vanadium tungsten manganese germanide (VWMnGe) (F-43m); MACE-MPA-0 (machine-learned potential) (remark: not the ground state); cell volume (16 atoms) 219.3 Å³
InF (Pbcm); r2SCAN+rVV10; volume of the unit cell 150.6 Å³; number of atoms in the cell 8
RbHI2 (I4/mcm); MACE-MPA-0 (machine-learned potential); volume of the conventional unit cell (Z = 4) 632.9 Å³
HfSiC2 (R3m); PET-MAD-S 1.6 (machine-learned potential); cell volume (hexagonal axes, 12 atoms) 157.1 Å³
scandium indium aluminum nitride (Sc2InAl2N5) (Imm2); MACE-MPA-0 (machine-learned potential); conventional cell volume (20 atoms) 212.9 Å³
cubic SrCl2; LAK; unit cell volume 344.5 Å³; number of formula units Z 4
Al1 Ga4 In3 N6 Sb2 (Pm); PET-OMAD-S (machine-learned potential); volume of the conventional unit cell 258.4 Å³; number of formula units Z 1; volume per atom 16.15 Å³
PdAu2InSb (P3m1); DFT-LDA; unit-cell volume (5 atoms) 100.5 Å³
lithium aluminum germanide (LiAlGe) (F-43m); HSE12s; cell volume V 213.1 Å³; number of atoms in the cell 12; volume per atom 17.76 Å³
LuN (Fm-3m); PET-OMAD-S (machine-learned potential); cell volume (8 atoms) 101.5 Å³
SrZnSn5 (Pbam); r2SCAN meta-GGA; volume of the conventional unit cell (28 atoms) 863.2 Å³
magnesium sulfide (MgS) (R3m); r2SCAN meta-GGA; volume of the conventional unit cell (hexagonal axes, 30 atoms) 680.7 Å³
Bi16 O49 Si11 Ti1 (P1); HSE06 hybrid DFT; unit cell volume (77 atoms) 1140 Å³
Cd1 Ge1 Se1 Sn3 Te4 (P3m1); r2SCANh; volume of the conventional unit cell 314.3 Å³; number of formula units Z 1
Fe2O(SO4)2·8H2O (P-1); r2SCAN+U+rVV10; conventional cell volume 360.8 Å³; number of atoms in the cell 37
type-I clathrate Ba4Zn3Si20; r2SCAN meta-GGA; unit cell volume (Z = 2) 1132 Å³
Ge1 O2 Sn1 (P4mm); rVV10; unit cell volume 67.26 Å³; number of formula units Z 1
WS3 (P6/mmm); HSE12s+SOC; volume of the unit cell 324.7 Å³; number of atoms in the cell 12; volume per atom 27.06 Å³
Ga2 In1 Se1 Te2 (Cm); PET-MAD-S 1.6+D3(BJ) (machine-learned potential); unit-cell volume (Z = 4) 726.0 Å³
cesium copper fluoride (CsCuF5) (Cmc2_1); r2SCAN meta-GGA; unit cell volume 490.6 Å³; number of atoms in the cell 28
cobalt nickel boride (CoNi3B4) (Cm); SevenNet-l3i5 (machine-learned potential); volume of the unit cell 128.0 Å³; number of atoms in the cell 16
C1 Ge1 Si2 (Pm); PET-MAD-S 1.6 (machine-learned potential); cell volume V (12 atoms) 177.8 Å³
cubic SrZrO3 (Pm-3m); vdW-DF-C09; cell volume (5 atoms) 70.92 Å³
S2 Sb1 Sc1 (P1); rev-vdW-DF2; cell volume V (8 atoms) 199.5 Å³